BiCsF4 in Cmcm, #63 | r2SCAN shifted to the HSE06 gap with spin–orbit coupling | static index of refraction (electronic only): 1.61 | optical permittivity ε_opt: 2.59 | RI at 589 nm: 1.65 | birefringence Δn at long wavelengths: 0.028 | birefringence at 589 nm: 0.044 | Abbe coefficient: 20
tvalchrelidzeite (AsHg3S3Sb) | r2SCAN+rVV10 shifted to the HSE06 gap | static index of refraction (electronic only): 3.08 | optical permittivity ε_opt: 9.47 | RI at 589 nm: 3.59 | birefringence Δn at long wavelengths: 0.100 | birefringence at 589 nm: 0.122 | direct optical absorption onset E_onset at 1 μm⁻¹: 2.33 eV
C3H6KNO5 in P2_1/c, #14 | r2SCAN+rVV10 shifted to the HSE06 gap | static index of refraction (electronic only): 1.57 | optical permittivity ε_opt: 2.48 | RI at 589 nm: 1.59 | birefringence Δn at long wavelengths: 0.078 | birefringence at 589 nm: 0.080 | Abbe coefficient: 56
AsO8RbV2 in P-3, #147 | r2SCAN shifted to the HSE06 gap | static index of refraction (electronic only): 1.91 | optical permittivity ε_opt: 3.63 | RI at 589 nm: 1.96 | birefringence Δn at long wavelengths: 0.076 | birefringence at 589 nm: 0.078 | Abbe coefficient: 24
BaRbS4V in P2_1/m, #11 | r2SCAN+rVV10 shifted to the HSE06 gap | static index of refraction (electronic only): 2.30 | optical permittivity ε_opt: 5.27 | RI at 589 nm: 2.52 | birefringence Δn at long wavelengths: 0.115 | birefringence at 589 nm: 0.178 | direct optical absorption onset E_onset at 1 μm⁻¹: 2.66 eV
LiBaMnS3 in P21/m | r2SCAN shifted to the HSE06 gap | static index of refraction (electronic only): 2.56 | optical permittivity ε_opt: 6.53 | RI at 589 nm: 2.45 | birefringence Δn at long wavelengths: 0.524 | birefringence at 589 nm: 0.405 | direct optical absorption onset E_onset at 1 μm⁻¹: 1.32 eV
BiOS2Y in P4/nmm, #129 | r2SCAN shifted to the HSE06 gap with spin–orbit coupling | static index of refraction (electronic only): 4.10 | optical permittivity ε_opt: 16.8 | RI at 589 nm: 4.17 | birefringence Δn at long wavelengths: 1.854 | birefringence at 589 nm: 1.583 | direct optical absorption onset E_onset at 1 μm⁻¹: 0.52 eV
Na2NiCl5 in P21/m | r2SCAN+U+rVV10 shifted to the HSE06 gap | static index of refraction (electronic only): 2.04 | optical permittivity ε_opt: 4.17 | RI at 589 nm: 1.79 | birefringence Δn at long wavelengths: 0.513 | birefringence at 589 nm: 0.200 | direct optical absorption onset E_onset at 1 μm⁻¹: 1.59 eV